orthorhombic ScRhZn (space group Cmcm) by r2SCAN -> stiffness matrix element C11 207 GPa, stiffness matrix element C12 102 GPa, stiffness matrix element C13 115 GPa, stiffness matrix element C22 169 GPa, stiffness matrix element C23 87.7 GPa, stiffness matrix element C33 166 GPa
monoclinic molybdenum(III) metaphosphate (MoP3O9) (space group Cc) by r2SCAN+U -> stiffness matrix element C44 38.8 GPa, stiffness matrix element C55 36.6 GPa, stiffness matrix element C66 47.6 GPa, stiffness matrix element C15 -15.5 GPa, stiffness matrix element C25 4.5 GPa, stiffness matrix element C35 3.1 GPa
monoclinic Sr2CaSnTe4 (space group P2/m) by r2SCAN+rVV10 -> stiffness matrix element C11 70.3 GPa, stiffness matrix element C12 19.8 GPa, stiffness matrix element C13 29.9 GPa, stiffness matrix element C22 69.5 GPa, stiffness matrix element C23 29.0 GPa, stiffness matrix element C33 61.6 GPa
monoclinic Nd2AlGe6 (space group C2/m) by r2SCAN -> stiffness matrix element C11 126 GPa, stiffness matrix element C12 72.6 GPa, stiffness matrix element C13 42.6 GPa, stiffness matrix element C22 124 GPa, stiffness matrix element C23 38.6 GPa, stiffness matrix element C33 156 GPa
Mg2CdO3 (space group P-3m1) by r2SCAN -> stiffness matrix element C11 281 GPa, stiffness matrix element C12 92.6 GPa, stiffness matrix element C13 88.4 GPa, stiffness matrix element C33 320 GPa, stiffness matrix element C44 79.0 GPa, stiffness matrix element C14 -9.1 GPa
tetragonal RhPd2Cu (space group P4/mmm) by r2SCAN -> stiffness matrix element C11 311 GPa, stiffness matrix element C12 112 GPa, stiffness matrix element C13 165 GPa, stiffness matrix element C33 240 GPa, stiffness matrix element C44 113 GPa, stiffness matrix element C66 64.7 GPa
monoclinic Ti2W2C3 (space group C2/m) by r2SCAN -> stiffness matrix element C44 160 GPa, stiffness matrix element C55 162 GPa, stiffness matrix element C66 186 GPa, stiffness matrix element C15 50.0 GPa, stiffness matrix element C25 4.7 GPa, stiffness matrix element C35 67.8 GPa
monoclinic Th3B2C3 (space group P2/m) by r2SCAN -> stiffness matrix element C11 181 GPa, stiffness matrix element C12 89.8 GPa, stiffness matrix element C13 53.9 GPa, stiffness matrix element C22 237 GPa, stiffness matrix element C23 54.0 GPa, stiffness matrix element C33 345 GPa
orthorhombic Cs3Na2SnP3 (space group Cmce) by r2SCAN+rVV10 -> stiffness matrix element C44 10.4 GPa, stiffness matrix element C55 8.3 GPa, stiffness matrix element C66 18.0 GPa
cubic Li4Ga3Si3O12Cl (space group P-43n) by r2SCAN -> stiffness matrix element C11 87.6 GPa, stiffness matrix element C12 44.1 GPa, stiffness matrix element C44 40.4 GPa
Cu2PtSi (space group Immm) by r2SCAN -> stiffness matrix element C11 222 GPa, stiffness matrix element C12 227 GPa, stiffness matrix element C13 151 GPa, stiffness matrix element C22 274 GPa, stiffness matrix element C23 118 GPa, stiffness matrix element C33 261 GPa
tetragonal NiPtIn4 (space group P4/mmm) by r2SCAN -> stiffness matrix element C11 144 GPa, stiffness matrix element C12 74.2 GPa, stiffness matrix element C13 77.1 GPa, stiffness matrix element C33 152 GPa, stiffness matrix element C44 36.9 GPa, stiffness matrix element C66 37.3 GPa
VNi7As2 (space group I4/mmm) by r2SCAN -> stiffness matrix element C11 236 GPa, stiffness matrix element C12 150 GPa, stiffness matrix element C13 164 GPa, stiffness matrix element C33 241 GPa, stiffness matrix element C44 103 GPa, stiffness matrix element C66 88.3 GPa
orthorhombic Ni3Pt3Ga2 (space group Pmmm) by r2SCAN -> stiffness matrix element C44 108 GPa, stiffness matrix element C55 99.6 GPa, stiffness matrix element C66 127 GPa
triclinic C16H12O (space group P-1) by r2SCAN+rVV10 -> stiffness matrix element C24 -0.1 GPa, stiffness matrix element C25 -0.2 GPa, stiffness matrix element C26 3.5 GPa, stiffness matrix element C34 -1.3 GPa, stiffness matrix element C35 1.1 GPa, stiffness matrix element C36 0.9 GPa
Sr3CuTe2O9 (space group P-3m1) by r2SCAN -> stiffness matrix element C11 200 GPa, stiffness matrix element C12 102 GPa, stiffness matrix element C13 89.0 GPa, stiffness matrix element C33 222 GPa, stiffness matrix element C44 34.5 GPa, stiffness matrix element C14 18.3 GPa